Q: What does r2SCAN give for NaLa₂FeO₆ (sodium lanthanum iron oxide) (R3̄, #148)?
A: The lowest zone-center optical phonon frequency (negative if imaginary) is 80.92 1/cm.

Q: What does HSE06 give for ZnZrF₆ (zinc fluorozirconate) (R3̄, #148)?
A: The theoretical Eg is 8.86 eV.